First-principles data

[r²SCAN+D4] W12Te2Se11S11 [#157]: unit cell volume = 724.3 Å³, number of atoms in the cell = 36
[DFT-r2SCAN] BaAuBi [P63/mmc]: conventional cell volume = 198.3 Å³, number of formula units Z = 2
[DFT (LDA)] molybdenum oxide MoO2 [#160]: unit-cell volume (hexagonal axes) = 96.62 Å³, number of formula units Z = 3
[DFT-PBEsol] cesium platinum iodide Cs2PtI6 [#225]: conventional cell volume = 1436 Å³, number of atoms in the cell = 36, volume per atom = 39.90 Å³
[r²SCAN+U] actinium zinc cobalt oxide Ac3Zn2CoO9 [#164]: cell volume V (Z = 1) = 183.5 Å³
[DFT-r2SCAN] Sc6BS5 [#12]: cell volume = 417.1 Å³, number of atoms in the cell = 24, volume per atom = 17.38 Å³
[AM05] Al-La compound AlLa [#221]: unit cell volume (Z = 1) = 52.82 Å³
[DFT-PBE] vanadium manganese osmium silicide VMnOsSi [#216]: unit cell volume (Z = 4) = 198.1 Å³
[rSCAN] Sr2PtZn [R3m]: cell volume (hexagonal axes, Z = 3) = 400.5 Å³
[r²SCAN+rVV10] TlBi2 [P6/mmm]: volume of the unit cell = 93.75 Å³, number of formula units Z = 1
[DFT-HSE06] GaAl2AsSb2 [I-4m2]: volume of the conventional unit cell = 323.5 Å³, number of atoms in the cell = 12
[DFT-PBEsol] indium aluminum oxide InAlO3 [#155]: unit-cell volume (hexagonal axes) = 317.7 Å³, number of atoms in the cell = 30
[PET-MAD-S 1.6 (machine-learned potential)] zinc cadmium bismuth selenide ZnCdBi4Se8 [#5]: unit cell volume = 811.7 Å³, number of atoms in the cell = 28
[MACE-MPA-0 (machine-learned potential)] indium gallium selenide InGaSe2 [#123]: unit-cell volume = 96.21 Å³, number of formula units Z = 1
[DFT-r2SCAN] Ta3Mo3C [P4/mmm]: conventional cell volume = 1150 Å³, number of formula units Z = 11
[DFT-r2SCAN] BaZnOS [#29]: cell volume V = 337.7 Å³, number of atoms in the cell = 16
[SCAN] hafnium titanium tungsten nitride HfTi2W3N6 [#156]: unit-cell volume (12 atoms) = 121.0 Å³
[DFT-PBEsol] magnesium platinum silicide MgPt2Si2 [#63]: unit cell volume (Z = 4) = 326.1 Å³
[PET-OMAD-S (machine-learned potential)] Al2AsP [R3m]: volume of the unit cell (hexagonal axes) = 259.6 Å³, number of formula units Z = 3
[DFT-r2SCAN] Ca4TiSnGe4F30 [#148]: cell volume V (hexagonal axes, Z = 3) = 1756 Å³
[DFT-PBEsol] Sr-Co-Ga compound SrCo2Ga5 [#71]: volume of the conventional unit cell (Z = 2) = 269.9 Å³
[DFT-r2SCAN] In2AlP2As [#156]: unit-cell volume (Z = 1) = 148.6 Å³
[MACE-MPA-0 (machine-learned potential)] barium lanthanum neodymium nitride Ba4LaNd3N4 [#107]: unit cell volume (Z = 2) = 816.2 Å³, volume per atom = 34.01 Å³
[DFT-r2SCAN] magnesium palladium silicide Mg2Pd2Si [#71]: cell volume (Z = 2) = 169.6 Å³
[r²SCAN+rVV10] bismuth nickel telluride BiNi2Te3 [#166]: volume of the unit cell (hexagonal axes) = 860.8 Å³, number of atoms in the cell = 36, volume per atom = 23.91 Å³
[PET-OMat-S (machine-learned potential)] Nb-Ti-Mo-Co compound NbTiMoCo [#99]: unit-cell volume (4 atoms) = 60.70 Å³
[BEEF-vdW] Sn5Ge2Pb3 [#44]: volume of the conventional unit cell = 745.8 Å³, number of formula units Z = 2
[DFT-PBE] silver chloride Ag2Cl3 [#167]: unit cell volume (hexagonal axes) = 707.9 Å³, number of atoms in the cell = 30, volume per atom = 23.60 Å³
[DFT-r2SCAN] hexagonal CdSe: unit cell volume (4 atoms) = 115.2 Å³
[r²SCAN+rVV10] Pt-Cu compound Pt7Cu5 [#25]: unit-cell volume (12 atoms) = 164.0 Å³, volume per atom = 13.67 Å³
[PET-MAD-S 1.6 (machine-learned potential)] Ti-Nb compound Ti5Nb [#47] (remark: doubtful: it relaxed to a cell whose proportions differ from the given one's by over 8%): unit cell volume (Z = 1) = 105.5 Å³, volume per atom = 17.58 Å³
[HSE06+D3] VPO5 [#129]: volume of the unit cell (14 atoms) = 164.6 Å³, volume per atom = 11.76 Å³